Within r²SCAN+rVV10, SrBiAuSe3 (P2_1/m, monoclinic) is found to have a heat of formation of -0.93 eV per atom.
Within r²SCAN+rVV10, In4Ga4GeSiTe8 (P-4) is found to have a heat of formation of -0.34 eV per atom.
AgBGeO4 (I-4) was studied in DFT-PBEsol, where its heat of formation equals -1.55 eV per atom.
RhIr4 (I4/m) was studied in DFT (r2SCAN), where its heat of formation equals -0.02 eV per atom.
Within DFT (r2SCAN), Lu2YAlO6 (R-3, rhombohedral) is found to have a heat of formation of -3.63 eV per atom.
AuZn4 (I4/m, tetragonal) was studied in DFT (r2SCAN), where its heat of formation equals -0.10 eV per atom.
AgIn2Ga9 (P4/mmm, tetragonal) was studied in DFT (r2SCAN), where its heat of formation equals 0.12 eV per atom.
Within r²SCANh, Ag2CdGeS4 (Pna21) is found to have a heat of formation of -0.48 eV per atom.
VB (Pnma, orthorhombic) was studied in DFT (LDA) (remark: doubtful: it includes the strain energy of another functional's geometry), where its heat of formation equals -0.87 eV per atom. As measured, VB (Cmcm) has a formation enthalpy of -0.71768 eV/atom (298 K).
TiCo2B4 (Immm, orthorhombic) was studied in DFT (r2SCAN), where its heat of formation equals -0.58 eV per atom.
Within DFT (r2SCAN), SrNiGe (Pnma, orthorhombic) is found to have a heat of formation of -0.55 eV per atom.
Na3LiNiRuO6 (C2, monoclinic) was studied in r²SCAN+U, where its heat of formation equals -1.61 eV per atom.